Simulation summary

We ran r2SCAN on tetragonal UNCl [No. 129] (at a temperature of 600 K) and found that its median speed of heat-carrying phonons along the highest-κ direction is 2.3 km s⁻¹ and its median lifetime of heat-carrying phonons along the direction of highest thermal conductivity is 2.1 ps.

We ran r2SCAN on monoclinic Sc6As2Te3S [No. 12] and found that its elastic constant C46 is -7.4 GPa.

We ran HSE06 on BaTeSe2 [P4mm] (remark: doubtful: the k-mesh, or the interpolation on it, may be too coarse) and found that its N(E) within ~0.2 eV of EF is 0.153 states/eV per atom.

When monoclinic Ag2HgSiSe3S [No. 8] is calculated with r2SCAN and r2SCAN+rVV10, the refractive index for light polarized at θ = 33° from z and φ = 0° from x is 2.732, the refractive index for light polarized at θ = 57° from z and φ = 180° from x is 2.811 and the n (E ∥ b) is 2.994.

When orthorhombic Ba4AgAuO6 [No. 63] is calculated with r2SCAN shifted to the HSE06 gap, the photon energy at which the direct absorption coefficient reaches 1 μm⁻¹ is 3.17 eV, the calculated absorption edge offset above Eg is 0.10 eV, the photon energy at which the direct absorption coefficient reaches 10 μm⁻¹ is 3.31 eV, the α_dir(589 nm) is 0.00 per μm and the ideal PCE at 0.5 μm absorber thickness (direct transitions only) is 2.9 %.

When rhombohedral LaScSb2 [No. 166] is calculated with r2SCAN+rVV10, the ħω_p is 2.02 eV, the √⟨v_F²⟩ is 6.01 ×10⁵ m/s, the ρ·λ is 73.4 ×10⁻¹⁶ Ω m², the ωp,min is 1.99 eV, the largest intraband plasma frequency is 2.08 eV and the ρλ along the most favorable axis is 69.5 ×10⁻¹⁶ Ω m².

We ran r2SCAN, from the optical spectrum on Li2Ga [Cmcm] and found that its plasma frequency of the Drude term is 5.02 eV.

We ran HSE06 on monoclinic Ag2NiF8 [No. 14] and found that its largest sphere-integrated Ni moment magnitude is 1.74 Bohr magnetons.

When triclinic Li2SrZrCl8 [No. 2] is calculated with r2SCAN+rVV10, the conduction-band effective mass is 3.40 mₑ.

We ran r2SCAN on tetragonal Ti3Rh2Pt [No. 123] and found that its mean atomic volume is 14.9 Å³ per atom.

When a (110) slab of orthorhombic ordered Hf0.5Ti0.5Se2 [No. 74] (5.2 Å thick film) is calculated with HSE06, the calculated minimum direct band gap is 1.825 eV.

When monoclinic AgMnO2 [No. 12] is calculated with r2SCAN+U, the hole eff. mass (6° from bc-plane normal) is 1.7 mₑ, the mh* along b is 2.3 mₑ and the mh at 6° to [001] is 5.0 mₑ.

When TiIr4Al5 [P4/mmm] is calculated with MACE-MPA-0 (machine-learned potential) (remark: without LO-TO splitting), the highest optical phonon frequency at Γ is 383 cm-1.

When monoclinic Ba2Ni5Ge4 [No. 12] is calculated with r2SCAN, the ΔEf is -0.47 eV atom⁻¹.

When the (210) surface of Hg4BeS5 [I-4] is calculated with r2SCAN (remark: perhaps lowered by a distortion), the surface formation energy is 0.28 J m⁻².

We ran r2SCAN+U on triclinic BaFeBP2O9 [No. 2] and found that its principal component of the electric field gradient at the barium site is 7.32 ×10²¹ V/m², its (Vxx − Vyy)/Vzz at the Ba site is 0.77, its Ba quadrupolar coupling constant CQ (absolute value) is 41.8 MHz, its max. NQR freq. (Ba) is 22.9 MHz, its principal component of the electric field gradient at the iron site is -12.0 ×10²¹ V/m² and its (Vxx − Vyy)/Vzz at the Fe site is 0.12.

We ran r2SCAN+rVV10 with HSE06 band edges on Ge on Si's site in Ge2SiS4 [P21/c] (in the growth that favours it most) and found that its defect formation energy at mid-gap is 0.17 eV.

When tetragonal PrPoCl [No. 129] is calculated with HSE06 (remark: 4f levels left out), the calculated band-gap energy is 0.75 eV.

When a gallium monovacancy in rhombohedral CdGaPS [No. 160] is calculated with r2SCAN with HSE06 band edges, the ZPL energy for hole capture by the -2 charge state is 1.06 eV.

When orthorhombic ScHf3Rh4 [No. 47] is calculated with r2SCAN, the principal component of the electric field gradient at the scandium site is 1.45 ×10²¹ V/m², the (Vxx − Vyy)/Vzz at the Sc site is 0.89, the Sc quadrupolar coupling constant CQ (absolute value) is 7.70 MHz and the max. NQR freq. (Sc) is 1.51 MHz.

We ran r2SCAN+U on Mg3Cr2Si3O12 [Ia-3d] and found that its Mg-projected ⟨ωph⟩ is 222 cm-1, its Cr-projected ⟨ωph⟩ is 346 cm-1, its Si-projected ⟨ωph⟩ is 585 cm-1 and its O-projected ⟨ωph⟩ is 507 cm-1.

When tetragonal Hg2Cd2ZnTe5 [No. 119] is calculated with r2SCAN with spin–orbit coupling (remark: The undoped crystal's own electrons and holes change the coefficient by 10 μV/K or more up to 10¹⁹ per cm³ at 600 K and up to 10¹⁹ at 900 K, and the second set's often at heavier doping and lower temperature too. Those values, of which some even have their sign reversed, hang on the gap, and on giving electrons and holes the same relaxation time. r2SCAN usually makes a gap too narrow. HSE06 gives these bands a gap of 0.60 eV), the relaxation-time-normalized electrical conductivity of the undoped crystal at 300 K is 0.0058 ×10¹⁸ per Ω m s, the relaxation-time-normalized electrical conductivity of the undoped crystal at 600 K is 0.19 ×10¹⁸ per Ω m s and the relaxation-time-normalized electrical conductivity of the undoped crystal at 900 K is 0.69 ×10¹⁸ per Ω m s.

We ran r2SCAN on melt-quenched amorphous W79N21 (remark: a learned potential made the glass; some cells are partly ordered; not converged) and found that its Seebeck coefficient S at 300 K is -1.3 μV K⁻¹.

When orthorhombic TaPt2 [No. 63] is calculated with PBEsol+SOC, the N(E) within ~0.2 eV of EF is 0.438 states/eV per atom.

When rhombohedral LaScSe2 [No. 166] is calculated with r2SCAN, the bulk modulus B is 79 GPa.

We ran r2SCAN on monoclinic Be2Ge2AsP3 [No. 5] and found that its E_hull is 4 meV/atom, its E_coh is 3.86 eV atom⁻¹ and its density ρ is 3.81 g/cm3.

We ran LDA (VWN) on trigonal TiPt2Se6 [No. 164] (P = 4 GPa) and found that its calculated band-gap energy is 0.00 eV.

When orthorhombic Ba2MnScS5 [No. 36] is calculated with r2SCAN+rVV10 shifted to the HSE06 gap, the calculated absorption edge offset above Eg is 0.11 eV, the photon energy at which the direct absorption coefficient reaches 10 μm⁻¹ is 1.14 eV, the α_dir(589 nm) is 12 per μm and the ideal PCE at 0.5 μm absorber thickness (direct transitions only) is 27.5 %.

When a (110) slab of half-Heusler TiCoAs (terminated by TiCoAs over TiCoAs) is calculated with r2SCAN, the surface formation energy is 2.20 J m⁻².

When monoclinic SrNb2O6(010) covered by tetragonal HgCdTe2(100) [zincblende (110)] is calculated with r2SCAN+rVV10 with HSE06 band edges, the valence band discontinuity ΔEv (positive if higher in HgCdTe2) is 3.19 eV and the conduction band discontinuity ΔEc (positive if higher in HgCdTe2) is -0.89 eV.

When tetragonal SrCu2(BO3)2 [No. 121] is calculated with r2SCAN+U, the mean local plus induced spin moment per Cu atom is 1 Bohr magnetons.

When hexagonal Mg(BF4)3 [No. 176] is calculated with r2SCAN+rVV10, the ħω_p is 1.10 eV, the √⟨v_F²⟩ is 1.29 ×10⁵ m/s, the ρ·λ is 58.5 ×10⁻¹⁶ Ω m², the ωp,min is 0.23 eV, the largest intraband plasma frequency is 1.87 eV and the ρλ along the most favorable axis is 20.5 ×10⁻¹⁶ Ω m².